We ran r2SCAN on orthorhombic TaNiB3 [Cmcm] and found that its imaginary part of the interband dielectric function at 0.5 eV is 60, its imaginary part of the interband dielectric function at 0.75 eV is 50, its imaginary part of the interband dielectric function at 1 eV is 36, its imaginary part of the interband dielectric function at 1.25 eV is 31, its imaginary part of the interband dielectric function at 1.5 eV is 29 and its imaginary part of the interband dielectric function at 2 eV is 22.
When tetragonal MnCo8 [I4/mmm] is calculated with r2SCAN, the ρ_calc is 8.71 g/cm³, the energy above the lowest-energy combination of other phases is 44 meV/atom, the atomization energy per atom is 4.57 eV atom⁻¹ and the density of states at the Fermi level is 0.59 per eV per atom.
We ran r2SCAN on tetragonal LuTiSi [P4/nmm] and found that its ρ_calc is 7.11 g/cm³, its energy above the lowest-energy combination of other phases is -31 meV/atom, its atomization energy per atom is 5.28 eV atom⁻¹ and its density of states at the Fermi level is 0.43 per eV per atom.
We ran r²SCAN with HSE06 band edges on a Co interstitial defect (Co_i) in cubic cerium(IV) oxide (remark: further charges may be stable) and found that its charge-state transition level (3+/4+) referenced to the VBM is 0.59 eV, its charge-state transition level (3+/4+) under the CBM is 2.92 eV, its charge-state transition level (2+/3+) referenced to the VBM is 0.74 eV and its charge-state transition level (2+/3+) under the CBM is 2.77 eV.
We ran HSE06 on the (11-20) surface of Sc2CS [P63/mmc] (5.1 Å film) and found that its VBM depth below vacuum is 4.3 eV.
We ran MS0 on tetragonal Au3PS4 [I-42m] and found that its formation energy is 0.1 eV atom⁻¹.
When hexagonal iron iodate [P63] is calculated with r2SCAN, the average Fe vibrational frequency ωav is 237 cm⁻¹, the average I vibrational frequency ωav is 188 cm⁻¹ and the average O vibrational frequency ωav is 411 cm⁻¹.
When trigonal HfNbInC [P-3m1] is calculated with PBEsol, the lowest ω_opt(Γ) (< 0 if imaginary) is 58.49 cm⁻¹, the phonon contribution to the basal-plane electrical resistivity at 300 K is 24.09 μΩ cm, the phonon-limited resistivity along the c axis at 300 K is 55.39 μΩ cm, the λe-ph is 0.184 and the electron mean free path (EMFP) at 300 K is 13.30 nm.
We ran HSE06 on rhombohedral Ge7STe6 [R-3m] and found that its theoretical energy band gap is 0.4 eV.
We ran r2SCAN on hexagonal Ba2InAlO5 [P63/mmc] and found that its formation energy is -2.8 eV atom⁻¹.
When trigonal LaZrCo2Si2 [P-3m1] is calculated with PBEsol, the near-Fermi-level density of states (DOS, window half-width ≈ 0.2 eV) is 0.795 states/eV per atom.
When orthorhombic TaIrS4 [Pmn21] is calculated with r²SCAN+rVV10, the bulk-to-shear modulus ratio is 1.87, the P-wave velocity VP is 3.43 km/s, the sound velocity vT (shear mode) is 1.92 km/s, the Debye sound velocity vD is 2.14 km/s, the Debye temperature θD is 237 K and the theoretical minimum κL is 0.56 W/m·K.